DFT results

r2SCAN shifted to the HSE06 gap run on Cs₂NaFe(CN)₆ (P2₁/c) finished: long-wavelength index of refraction = 1.62, ε_∞ = 2.61, real refractive index (589 nm) = 1.64, static electronic birefringence = 0.008, birefringence Δn at 589 nm = 0.008, V-number = 37
r2SCAN shifted to the HSE06 gap run on Ce2AuP2O (P-1) finished: long-wavelength index of refraction = 4.08, ε_∞ = 16.6, real refractive index (589 nm) = 3.95, static electronic birefringence = 0.750, birefringence Δn at 589 nm = 0.591, direct absorption onset at α = 1 μm⁻¹ = 0.64 eV
r2SCAN shifted to the HSE06 gap with spin–orbit coupling run on SrMgBiH (P4/nmm) finished: long-wavelength index of refraction = 3.10, ε_∞ = 9.61, real refractive index (589 nm) = 3.91, static electronic birefringence = 0.107, birefringence Δn at 589 nm = 0.099, direct absorption onset at α = 1 μm⁻¹ = 1.47 eV
r2SCAN shifted to the HSE06 gap with spin–orbit coupling run on Bi₄(P₂S₆)₃ (P2₁/c) finished: long-wavelength index of refraction = 2.80, ε_∞ = 7.82, real refractive index (589 nm) = 3.24, static electronic birefringence = 0.197, birefringence Δn at 589 nm = 0.312, direct absorption onset at α = 1 μm⁻¹ = 2.18 eV
r2SCAN+rVV10 shifted to the HSE06 gap run on Cl (Cmce) finished: long-wavelength index of refraction = 1.93, ε_∞ = 3.72, real refractive index (589 nm) = 2.00, static electronic birefringence = 0.713, birefringence Δn at 589 nm = 0.827, V-number = 16
r2SCAN+rVV10 shifted to the HSE06 gap run on Zn₄MnSe₅ (I-4) finished: long-wavelength index of refraction = 2.45, ε_∞ = 5.99, real refractive index (589 nm) = 2.61, static electronic birefringence = 0.000, birefringence Δn at 589 nm = 0.002, direct absorption onset at α = 1 μm⁻¹ = 2.64 eV
r2SCAN+rVV10 shifted to the HSE06 gap run on C7H4Cl2N4 (P21/c) finished: long-wavelength index of refraction = 1.83, ε_∞ = 3.34, real refractive index (589 nm) = 1.88, static electronic birefringence = 0.394, birefringence Δn at 589 nm = 0.441, V-number = 22
r2SCAN shifted to the HSE06 gap run on Ca₂Ru₃O₈ (C2/m) finished: long-wavelength index of refraction = 2.54, ε_∞ = 6.46, real refractive index (589 nm) = 4.18, static electronic birefringence = 0.607, birefringence Δn at 589 nm = 3.691, direct absorption onset at α = 1 μm⁻¹ = 1.86 eV